- UAg2Cs2Te4 (C2/m): r2SCAN+rVV10 N_v at room temperature 2.1e+19 cm⁻³, spacing between the uppermost valence band and the next one of like spin 0.33 eV, splitting between the highest spin-up and highest spin-down valence states 0.18 eV
- LaCoNiSi2 (I-4m2): r2SCAN meta-GGA mean imaginary part of the interband dielectric function from 800 to 2500 nm 20
- Mn3FeSn2(PO4)6 (P1): r2SCAN+U shifted to the HSE06 gap computed offset of the absorption onset above the band gap 0.08 eV, direct absorption onset at α = 10 μm⁻¹ 1.57 eV, direct-transition absorption coefficient α(589 nm) 1.6 per μm, ideal solar conversion efficiency of a 0.5 micron thick PV cell without phonon-assisted absorption 24.9 %
- Mg4Ag5 (P63/mcm): r2SCAN meta-GGA avg. Bader charge (Mg) 1.54 e, avg. Bader charge (Ag) -1.23 e
- film of Ba3TiS5(001) (I4/mcm) on BiOF(001) (P4/nmm): r2SCAN+rVV10 W_sep 0.66 J m-2, closest atomic contact across the interface 2.52 Å, interface dipole potential step ΔV -0.21 eV
- Zn4V2O9 (P21): r2SCAN meta-GGA conduction-band effective mass 4.30 m_e
- Ac4O4Se3 (Amm2): r2SCAN shifted to the HSE06 gap computed offset of the absorption onset above the band gap 0.04 eV, direct absorption onset at α = 10 μm⁻¹ 2.41 eV, direct-transition absorption coefficient α(589 nm) 0.00 per μm, ideal solar conversion efficiency of a 0.5 micron thick PV cell without phonon-assisted absorption 15.5 %
- Ba2SrBi2 (P-3m1), at 300 K: r2SCAN+rVV10 heat-carrier mean free path (median) 19 nm, median phonon group velocity (heat-carrying modes) 1.5 km s⁻¹, median relaxation time τ of the heat carriers 12 ps